Li4MnNiGe2S8 (Amm2) was studied in r²SCAN (remark: another spin order may be lower), where its total spin moment equals 7.00 μB/formula unit.
chalcopyrite InGaP2 (I-42d, tetragonal) was studied in r2SCAN+rVV10, where its net moment per formula unit equals 0.00 μB.
Ge4Se3S (Pmn21, orthorhombic) was studied in HSE, where its magnetic moment equals 0.00 μB per formula unit.
Within r²SCAN, La3Au3Sb4 (I-43d, cubic) is found to have a net moment of 0.00 μB/formula unit.
Within DFT-LDA, MnI2 (manganese diiodide) (C2/m, monoclinic) is found to have a total magnetic moment per formula unit of 0.00 μB.
Within r2SCAN+U, CoF4 (cobalt(IV) fluoride) (P2/c, monoclinic) is found to have a net moment of 0.00 μB per formula unit.
Within GGA-PBE, FeCo (Pm-3m, cubic) is found to have a total spin moment per formula unit of 4.44 μB.
Within r²SCAN, Zr10N12Te3 (P-3m1, trigonal) is found to have a net moment of 0.00 μB per formula unit.
Cu2IrO3 (C2/m, monoclinic) was studied in r²SCAN, where its net magnetic moment per formula unit equals 1.00 μB.
LiZn4AlSe6 (P3, trigonal) was studied in r2SCAN+rVV10, where its net magnetic moment equals 0.00 μB per formula unit.
Within GGA-PBEsol, LiSmSe2 (R-3m, rhombohedral) (remark: 4f moments left out) is found to have a total spin moment of 0.00 μB per formula unit.
Li2TiTeO6 (R3, rhombohedral) was studied in r²SCAN, where its total magnetic moment per formula unit equals 0.00 μB.
Within r²SCAN, Ba3CaRu4O12 (Amm2, orthorhombic) (remark: doubtful; another spin order may be lower) is found to have a total magnetic moment per formula unit of 7.99 μB.
Mn2Co2N (P4/mmm, tetragonal) was studied in AM05, where its net moment per formula unit equals 6.33 μB.
Within r²SCAN, Cs4LuSc3O8 (P1, triclinic) is found to have a net moment of 0.00 μB per formula unit.
Ca5As6P2 (C2/m, monoclinic) was studied in r²SCAN, where its total spin moment equals 0.00 μB/formula unit.
Within r²SCAN, Rb4IrO4 (C2/m) (remark: other calculations of this phase find no net moment) is found to have a net moment per formula unit of 3.00 μB.
PtZr23N12 (Pmm2, orthorhombic) was studied in r²SCAN, where its total spin moment equals 0.00 μB per formula unit.
Within r²SCAN, LiHg2 (P6/mmm, hexagonal) is found to have a magnetic moment per formula unit of 0.00 μB.
Within r2SCAN+rVV10, C4H (P-3m1, trigonal) is found to have a total spin moment per formula unit of 0.00 μB.
Within r2SCAN+rVV10, SrNi2Ge (P63/mmc, hexagonal) is found to have a total spin moment of 0.00 μB per formula unit.
MnTiO(PO4) (C2/c, monoclinic) was studied in r²SCAN, where its total magnetic moment per formula unit equals 0.00 μB.
Within r2SCAN+rVV10, Hf4Ge6SbTe (Amm2, orthorhombic) is found to have a magnetic moment of 0.00 μB/formula unit.
Sr3Mg9As8 (P-3m1, trigonal) was studied in r²SCAN, where its total spin moment per formula unit equals 0.00 μB.